DFT results

Q: What does r2SCAN+rVV10 give for InSiTe₃ in P3̄1m, No. 162?
A: The density is 5.58 g/cc, the energy relative to competing phases is -40 meV/atom and the cohesion energy is 3.29 eV atom⁻¹.

Q: What does r2SCAN+rVV10 give for Hf₃N₂ in P6₃mc, No. 186?
A: The density is 13.61 g/cc, the energy relative to competing phases is 45 meV/atom, the cohesion energy is 7.56 eV atom⁻¹ and the density of states at the Fermi level is 0.34 per eV per atom.

Q: What does r2SCAN+rVV10 give for amorphous Hf50W27La23 oxide (remark: a learned potential made the glass)?
A: The density is 7.74 g/cc.

Task: estimate the r2SCAN result for ordered In₁.₅Al₁.₅NAs₂ in P3m1, No. 156.
Answer: density 4.971 g/cc, mean nearest-neighbour distance 2.297 Å, unit-cell parameter a 3.864 Å, unit-cell edge length c 19.46 Å and mean N-site bond distance (CN = 4) 2.209 Å

Q: What does r2SCAN give for SrPt₂Ge₂ in I4/mmm, No. 139?
A: The density is 10.4 g/cc.

Q: What does r2SCAN+rVV10 give for CaBi₂O₆ in P3̄1m, No. 162?
A: The density is 7.05 g/cc, the energy relative to competing phases is 35 meV/atom and the cohesion energy is 4.25 eV atom⁻¹.

Task: estimate the r2SCAN result for Ba₃Pt₂Zn in Pnma, No. 62.
Answer: density 7.63 g/cc, energy relative to competing phases 26 meV/atom, cohesion energy 3.86 eV atom⁻¹ and density of states at the Fermi level 0.47 per eV per atom

Q: What does r2SCAN give for Li₇Nb₂O₈ in P1̄, No. 2?
A: The density is 3.63 g/cc and the cohesion energy is 5.20 eV atom⁻¹.

Q: What does r2SCAN+U give for MnW₃(PO₄)₆ in R3, No. 146?
A: The density is 4.15 g/cc.

Q: What does r2SCAN+rVV10 give for CaGeSe₂ in R3̄m, No. 166?
A: The density is 4.64 g/cc, the energy relative to competing phases is 110 meV/atom and the cohesion energy is 4.10 eV atom⁻¹.

Task: estimate the r2SCAN+rVV10 result for LiMgSbO4 in P4122 (no spin).
Answer: density 4.62 g/cc and cohesion energy 4.73 eV atom⁻¹

Task: estimate the r2SCAN result for ordered Mg₀.₇₅Hg₀.₂₅S₀.₇₅Te₀.₂₅ in Pmm2, No. 25.
Answer: density 4.014 g/cc, mean nearest-neighbour distance 2.519 Å, unit-cell parameter a 4.221 Å, unit-cell parameter b 4.229 Å, unit-cell edge length c 11.53 Å and mean Mg-site bond distance (CN = 4) 2.521 Å

Task: estimate the r2SCAN result for MoOsB4 in Pnma.
Answer: density 9.94 g/cc, cohesion energy 6.79 eV atom⁻¹ and density of states at the Fermi level 0.256 per eV per atom

Task: estimate the r2SCAN result for ordered AgAl₀.₅In₀.₅ in R3m, No. 160.
Answer: density 7.482 g/cc, mean nearest-neighbour distance 2.715 Å, unit-cell parameter a 4.467 Å, unit-cell edge length c 13.78 Å and mean Al-site bond distance (CN = 10) 2.858 Å

Q: What does r2SCAN give for MgRu in P321, No. 150?
A: The density is 6.53 g/cc, the energy relative to competing phases is 50 meV/atom, the cohesion energy is 4.07 eV atom⁻¹ and the density of states at the Fermi level is 0.50 per eV per atom.

Q: What does r2SCAN give for Au₅InGa in P4/mmm, No. 123 (remark: elastically unstable)?
A: The density is 14.9 g/cc.

Task: estimate the r2SCAN result for Ba2Rh5B4 in Fmmm.
Answer: density 8.35 g/cc, energy relative to competing phases 6 meV/atom, cohesion energy 5.63 eV atom⁻¹ and density of states at the Fermi level 0.44 per eV per atom

Task: estimate the r2SCAN result for W₄MoO₁₂ in C2/m, No. 12.
Answer: density 8.57 g/cc, energy relative to competing phases 130 meV/atom, cohesion energy 6.29 eV atom⁻¹ and density of states at the Fermi level 0.24 per eV per atom

Task: estimate the HSE06 result for KLi2LaBr6 in R3.
Answer: density 3.571 g/cc, mean nearest-neighbour distance 2.766 Å, unit-cell parameter a 7.380 Å, unit-cell edge length c 19.86 Å and mean Br-site bond distance (CN = 4) 2.979 Å

Task: estimate the r2SCAN result for Mg₂Al₂S₅ in P3̄m1, No. 164.
Answer: density 2.39 g/cc, energy relative to competing phases 22 meV/atom and cohesion energy 4.26 eV atom⁻¹

Task: estimate the r2SCAN result for cobalt phosphoselenide (CoPSe) in Pmn2₁, No. 31.
Answer: density 6.29 g/cc, energy relative to competing phases 23 meV/atom, cohesion energy 4.00 eV atom⁻¹ and density of states at the Fermi level 0.02 per eV per atom
In the lab, CoPSe (pyrite-type derivative, Pa-3) shows a density of 6.29 g/cm³ (298 K, high-pressure modification, X-ray density).

Q: What does r2SCAN+rVV10 give for amorphous Hf61Zr23Sr16 oxide (remark: a learned potential made the glass)?
A: The density is 7.704 g/cc, the E is 122.244 GPa, the mean coordination of the cations is 6.486, the average bond length is 2.195 Å and the E_form is -3.672 eV atom⁻¹.

Q: What does r2SCAN give for ζ-Ti₄N₃?
A: The density is 5.19 g/cc, the energy relative to competing phases is 21 meV/atom, the cohesion energy is 6.48 eV atom⁻¹ and the density of states at the Fermi level is 0.50 per eV per atom.

Task: estimate the r2SCAN+rVV10 result for RbNa₂As in Fm3̄m, No. 225.
Answer: density 3.32 g/cc, energy relative to competing phases 31 meV/atom and cohesion energy 2.02 eV atom⁻¹